Computed values

Task: estimate the r2SCAN meta-GGA result for DySe (Fm-3m).
Answer: conventional cell volume (8 atoms) 188.3 Å³

Task: estimate the rigid-ion Morse (force field) result for ordered Sn0.5Si0.5O2 (I41/a).
Answer: volume of the unit cell 243.5 Å³ and number of atoms in the cell 24

Task: estimate the SevenNet-l3i5 (machine-learned potential) result for Sn5GaFe10 (Immm) (remark: doubtful: it relaxed to a cell whose proportions differ from the given one's by over 8%).
Answer: cell volume V 469.7 Å³ and number of atoms in the cell 32

Task: estimate the r2SCAN+SOC result for InAu2Hf (P4/mmm).
Answer: unit-cell volume 77.82 Å³, number of formula units Z 1 and volume per atom 19.45 Å³

Task: estimate the PET-OMat-S (machine-learned potential) result for NiIrFe4Si2 (P-4m2).
Answer: conventional cell volume (8 atoms) 94.32 Å³

Q: What does r2SCAN meta-GGA give for ZnSe (P42/mnm)?
A: The cell volume (Z = 4) is 191.2 Å³.

Q: What does r2SCAN+rVV10 give for Pu2UK2Se6 (C2/m)?
A: The unit-cell volume is 709.1 Å³, the number of formula units Z is 2 and the volume per atom is 32.23 Å³.

Task: estimate the DFT-LDA result for CuTl2SbS4 (I-42m).
Answer: unit cell volume (16 atoms) 412.8 Å³

Task: estimate the vdW-DF-cx+U result for SnCl2 (P-3m1).
Answer: volume of the conventional unit cell 89.61 Å³ and number of atoms in the cell 3

Q: What does AM05 give for PdKF3 (Pm-3m)?
A: The conventional cell volume is 77.19 Å³ and the number of atoms in the cell is 5.

Q: What does r2SCAN+rVV10 give for Pb2InTe2Br (Immm)?
A: The unit-cell volume is 411.7 Å³, the number of atoms in the cell is 12 and the volume per atom is 34.31 Å³.

Task: estimate the HSE06 hybrid DFT result for ZrIr5P (P4/mmm).
Answer: unit cell volume (Z = 1) 103.7 Å³

Q: What does r2SCAN meta-GGA give for MoTaBa2O6 (P-6m2)?
A: The cell volume is 293.6 Å³ and the number of formula units Z is 2.

Q: What does r2SCAN+rVV10 give for Ga2PtNa (Cmcm)?
A: The volume of the conventional unit cell is 283.2 Å³ and the number of formula units Z is 4.

Q: What does PET-MAD-S 1.6 (machine-learned potential) give for Ag2BiGaSe4 (I-4)?
A: The cell volume (Z = 2) is 455.2 Å³ and the volume per atom is 28.45 Å³.

Q: What does r2SCAN+D3(BJ)-ATM give for Ti3Zr3CN2 (P31m)?
A: The cell volume V is 130.9 Å³ and the number of formula units Z is 1.